Compound  Space group  Method  Unit cell volume (Z = 1) [Å³]  Volume per atom [Å³]
Bi4Cu3V2O14  P-1  r2SCAN+U  309.6  13.46